Formula, Symmetry, System, Theory, Remark, Result, observed
NOTi4, "P2/m, monoclinic", on the lattice of Ti4CO, MACE-MPA-0 (machine-learned potential), -, lowest optical phonon frequency at Γ (imaginary shown as negative) 151.2 1/cm, -
ε-Fe3N, -, -, HSE06, doubtful, lowest optical phonon frequency at Γ (imaginary shown as negative) -92.64 1/cm, -
rhombohedral BiFeO3, R3c, -, MACE-MPA-0 (machine-learned potential), -, lowest optical phonon frequency at Γ (imaginary shown as negative) 82.22 1/cm, -
Y3Fe2In, P4/mmm, -, PBEsol, -, lowest optical phonon frequency at Γ (imaginary shown as negative) 58.33 1/cm, -
1T-S2V, -, "+2.4% uniaxial strain along [11-20], other dimensions held", rVV10, -, lowest optical phonon frequency at Γ (imaginary shown as negative) 115.6 1/cm, -
BaCa3Ge8, R32, -1.5% uniaxial strain along [0001], PBEsol, -, lowest optical phonon frequency at Γ (imaginary shown as negative) -42.24 1/cm, -
FeSi, Pm-3m, +2% biaxial strain in the (001) plane, HISS, -, lowest optical phonon frequency at Γ (imaginary shown as negative) 312.6 1/cm, -
C2RhY, "Amm2, orthorhombic", -1% uniaxial strain along [010], PBEsol, -, lowest optical phonon frequency at Γ (imaginary shown as negative) 156.2 1/cm, -
rock-salt CaO, "Fm-3m, cubic", +0.8% uniaxial strain along [110], r2SCAN+D3(BJ), -, lowest optical phonon frequency at Γ (imaginary shown as negative) 285.4 1/cm; mean electronic dielectric constant ε∞ 3.527; directionally averaged long-wavelength refractive index 1.878, "unstrained CaO (Fm-3m): electronic permittivity 3.28 (square of refractive index, labelled sodium D line), refractive index 1.837 (single crystal, at 589 nm, 298 K)"
NiPtCu8, P2/m, -, PBEsol, -, lowest optical phonon frequency at Γ (imaginary shown as negative) 58.67 1/cm, -
AlCaNi4, "F-43m, cubic", -, PBEsol, -, lowest optical phonon frequency at Γ (imaginary shown as negative) 122.1 1/cm, -
Al2Pd3Y, "P6/mmm, hexagonal", -, HSE06, -, lowest optical phonon frequency at Γ (imaginary shown as negative) -32.26 1/cm, -
Fe2GaY2, "Immm, orthorhombic", on the lattice of Y2Ru2Ga, r2SCAN, -, lowest optical phonon frequency at Γ (imaginary shown as negative) 99.86 1/cm, -
BaGa2In2, "I4/mmm, tetragonal", at 6 GPa, r2SCAN, -, lowest optical phonon frequency at Γ (imaginary shown as negative) 52.77 1/cm, -
C4SiTa2W, "P3m1, trigonal", -1.6% biaxial strain in the (0001) plane, HSE06, -, lowest optical phonon frequency at Γ (imaginary shown as negative) 53.31 1/cm, -
MoSi2-type PdTi2, -, -, PET-OMAD-S (machine-learned potential), -, lowest optical phonon frequency at Γ (imaginary shown as negative) 157.1 1/cm, -
Br2GdH, "P63/mmc, hexagonal", -, r2SCAN+D3(BJ), -, lowest optical phonon frequency at Γ (imaginary shown as negative) 17.00 1/cm, -
HgO8W2Zn3, "P1, triclinic", +2.4% uniaxial strain along [001], PBEsol, -, lowest optical phonon frequency at Γ (imaginary shown as negative) 30.95 1/cm; mean electronic dielectric constant ε∞ 6.984; directionally averaged long-wavelength refractive index 2.643, -
IrRu5W2, "Amm2, orthorhombic", -, PBEsol, -, lowest optical phonon frequency at Γ (imaginary shown as negative) 105.6 1/cm; e-ph coupling constant 0.454; electronic mean free path at room temperature 5.796 nm, -
FeGa, "Cmcm, orthorhombic", -, HSE06, not the ground state, lowest optical phonon frequency at Γ (imaginary shown as negative) 47.85 1/cm, -
In2O3, Pbcn, +0.75% uniaxial strain along [010], r2SCAN+D4, -, lowest optical phonon frequency at Γ (imaginary shown as negative) 96.55 1/cm; mean electronic dielectric constant ε∞ 4.663; directionally averaged long-wavelength refractive index 2.159, "unstrained In2O3 (Ia-3): electronic permittivity 4.5, refractive index 1.95 (at 1250 nm)"
MoS2Se2V, "P3m1, trigonal", at 2 GPa, rVV10, -, lowest optical phonon frequency at Γ (imaginary shown as negative) 31.73 1/cm, -
CdHf3N4, "Pm-3m, cubic", -, PBEsol, -, lowest optical phonon frequency at Γ (imaginary shown as negative) 107.8 1/cm, -
In4GaP2Sb3, R3m, -, PBEsol, -, lowest optical phonon frequency at Γ (imaginary shown as negative) 26.53 1/cm, -